Simulation summary

PET-MAD-S 1.6 (machine-learned potential) gives tetragonal AgCuGa2Se4 [No. 82] a conventional cell volume of 373.7 Å³ and a number of atoms in the cell of 16.